Compound; Space group; Method; Result; lab value
AlSbSiB3N3Te; P3; r2SCAN+rVV10; "elastic shear modulus 33 GPa; E-modulus 83 GPa"; -
Nb₆GaSb; Pm-3, No. 200; DFT-r2SCAN; "elastic shear modulus 60.8 GPa; E-modulus 163 GPa; Poisson ratio (ν) 0.34; ρ_calc 8.70 g/cm3; bulk modulus under hydrostatic loading 175 GPa; universal anisotropy index (5G_V/GR + KV/KR − 6) 0.68"; -
CaAuGaAl; Cmc2₁, No. 36; DFT-r2SCAN; "elastic shear modulus 47.5 GPa; E-modulus 118 GPa; Poisson ratio (ν) 0.25; ρ_calc 7.04 g/cm3; bulk modulus under hydrostatic loading 76.0 GPa; universal anisotropy index (5G_V/GR + KV/KR − 6) 0.41"; -
Au5Zn4Al; P4/mmm; DFT-r2SCAN; "elastic shear modulus 22.2 GPa; E-modulus 63.3 GPa; Poisson ratio (ν) 0.42; ρ_calc 13.5 g/cm3; bulk modulus under hydrostatic loading 137 GPa; universal anisotropy index (5G_V/GR + KV/KR − 6) 9.5"; -
RhPS; P213; DFT-r2SCAN; "elastic shear modulus 116 GPa; E-modulus 284 GPa"; -
ErNi₄P₂; P4₂/mnm, No. 136; DFT-r2SCAN; "elastic shear modulus 85.1 GPa; E-modulus 222 GPa; Poisson ratio (ν) 0.30; ρ_calc 8.77 g/cm3; bulk modulus under hydrostatic loading 187 GPa; universal anisotropy index (5G_V/GR + KV/KR − 6) 0.20"; -
HfN; R-3m, No. 166; DFT-r2SCAN; "elastic shear modulus 176 GPa; E-modulus 435 GPa"; "HfN (NaCl type, Fm-3m): Young's modulus = 464 GPa; HfN (rock salt, Fm-3m): shear modulus = 174 GPa"
Ba2Ga3Al5; Ibam; DFT-r2SCAN; "elastic shear modulus 41.1 GPa; E-modulus 99.3 GPa; Poisson ratio (ν) 0.21; ρ_calc 4.50 g/cm3; bulk modulus under hydrostatic loading 56.7 GPa; universal anisotropy index (5G_V/GR + KV/KR − 6) 0.05"; -
ScZr₂; Immm, No. 71; DFT-r2SCAN; "elastic shear modulus 29 GPa; E-modulus 78 GPa"; -
CuNi₈Rh₁₅O₃₂; Cm, No. 8; r2SCAN+U; "elastic shear modulus 50 GPa; E-modulus 137 GPa"; -
DyRuB2; Pnma; DFT-r2SCAN; "elastic shear modulus 116 GPa; E-modulus 290 GPa; Poisson ratio (ν) 0.25; ρ_calc 9.58 g/cm3; bulk modulus under hydrostatic loading 195 GPa; universal anisotropy index (5G_V/GR + KV/KR − 6) 0.14"; -
Hg₂P₃Br; Pbcn, No. 60; DFT-r2SCAN; "elastic shear modulus 22.7 GPa; E-modulus 59.1 GPa; Poisson ratio (ν) 0.30; ρ_calc 6.63 g/cm3; bulk modulus under hydrostatic loading 49.4 GPa; universal anisotropy index (5G_V/GR + KV/KR − 6) 0.45"; -
CuGeAsTe; Pmn2₁, No. 31; r2SCAN+rVV10; "elastic shear modulus 30 GPa; E-modulus 79 GPa"; -
NiPd₂Te₄; C2/m, No. 12; DFT-r2SCAN; "elastic shear modulus 27.8 GPa; E-modulus 75.2 GPa; Poisson ratio (ν) 0.35; ρ_calc 8.33 g/cm3; bulk modulus under hydrostatic loading 83.0 GPa; universal anisotropy index (5G_V/GR + KV/KR − 6) 0.66"; -
SrCa₂WO₆; R3, No. 146; DFT-r2SCAN; "elastic shear modulus 47.7 GPa; E-modulus 125 GPa; Poisson ratio (ν) 0.31; ρ_calc 5.23 g/cm3; bulk modulus under hydrostatic loading 108 GPa; universal anisotropy index (5G_V/GR + KV/KR − 6) 0.51"; -
WMo2O8; P-3m1; DFT-r2SCAN; "elastic shear modulus 11 GPa; E-modulus 31 GPa"; -
Sr3InGa; Cmcm; DFT-r2SCAN; "elastic shear modulus 16.7 GPa; E-modulus 40.2 GPa; Poisson ratio (ν) 0.20; ρ_calc 4.08 g/cm3; bulk modulus under hydrostatic loading 22.4 GPa; universal anisotropy index (5G_V/GR + KV/KR − 6) 0.22"; -
LiMg2AlTeSe3; Pmn21; r2SCAN+rVV10; "elastic shear modulus 17 GPa; E-modulus 44 GPa"; -
Co₃RuAl₄; P4/mmm, No. 123; DFT-r2SCAN; "elastic shear modulus 130 GPa; E-modulus 315 GPa; Poisson ratio (ν) 0.21; ρ_calc 6.72 g/cm3; bulk modulus under hydrostatic loading 182 GPa; universal anisotropy index (5G_V/GR + KV/KR − 6) 0.14"; -
FeCo4; I4/m; DFT-r2SCAN; "elastic shear modulus 110 GPa; E-modulus 279 GPa"; -
ScPdGa₃; Pm-3m, No. 221; DFT-r2SCAN; "elastic shear modulus 49.5 GPa; E-modulus 129 GPa; Poisson ratio (ν) 0.30; ρ_calc 7.23 g/cm3; bulk modulus under hydrostatic loading 110 GPa; universal anisotropy index (5G_V/GR + KV/KR − 6) 0.06"; -
ZnGa₂TeO₆; C2/c, No. 15; DFT-r2SCAN; "elastic shear modulus 46.6 GPa; E-modulus 123 GPa; Poisson ratio (ν) 0.31; ρ_calc 5.90 g/cm3; bulk modulus under hydrostatic loading 107 GPa; universal anisotropy index (5G_V/GR + KV/KR − 6) 0.65"; -
Ta₈Ni; I4/mmm, No. 139; DFT-r2SCAN; "elastic shear modulus 72.4 GPa; E-modulus 194 GPa; Poisson ratio (ν) 0.34; ρ_calc 16.1 g/cm3; bulk modulus under hydrostatic loading 204 GPa; universal anisotropy index (5G_V/GR + KV/KR − 6) 0.03"; -
Mn₅Ge; Cmmm, No. 65; DFT-r2SCAN; "elastic shear modulus 51 GPa; E-modulus 123 GPa"; -
VNi5Zn4; P4/mmm; DFT-r2SCAN; "elastic shear modulus 74.8 GPa; E-modulus 197 GPa; Poisson ratio (ν) 0.32; ρ_calc 8.69 g/cm3; bulk modulus under hydrostatic loading 180 GPa; universal anisotropy index (5G_V/GR + KV/KR − 6) 1.6"; -
MnGe; P63/mmc; DFT-r2SCAN; "elastic shear modulus 42 GPa; E-modulus 110 GPa"; -
Y₃Co₈Sn₄; P6₃mc, No. 186; DFT-r2SCAN; "elastic shear modulus 48.3 GPa; E-modulus 127 GPa; Poisson ratio (ν) 0.31; ρ_calc 7.86 g/cm3; bulk modulus under hydrostatic loading 111 GPa; universal anisotropy index (5G_V/GR + KV/KR − 6) 0.14"; -
MgCu₂Sn; P6₃/mmc, No. 194; DFT-r2SCAN; "elastic shear modulus 29 GPa; E-modulus 79 GPa"; -
C₁₀H₈CdN₂O₂S₂; P2₁/c, No. 14; r2SCAN+rVV10; "elastic shear modulus 9.1 GPa; E-modulus 23.7 GPa; Poisson ratio (ν) 0.30; ρ_calc 2.30 g/cm3; bulk modulus under hydrostatic loading 19.6 GPa; universal anisotropy index (5G_V/GR + KV/KR − 6) 0.43"; -
ordered KIn₀.₅Al₀.₅Sn₂; Cc, No. 9; r2SCAN+rVV10; "elastic shear modulus 28 GPa; E-modulus 67 GPa"; -
LaAg₅S₄; C2/m, No. 12; DFT-r2SCAN; "elastic shear modulus 13.0 GPa; E-modulus 36.3 GPa; Poisson ratio (ν) 0.40; ρ_calc 6.03 g/cm3; bulk modulus under hydrostatic loading 53.6 GPa; universal anisotropy index (5G_V/GR + KV/KR − 6) 3.8"; -
fluorite-type NiSi₂; -; DFT-r2SCAN; "elastic shear modulus 58.2 GPa; E-modulus 156 GPa; Poisson ratio (ν) 0.34; ρ_calc 4.89 g/cm3; bulk modulus under hydrostatic loading 163 GPa; universal anisotropy index (5G_V/GR + KV/KR − 6) 1.6"; density = 4.803 g/cm³ (cubic)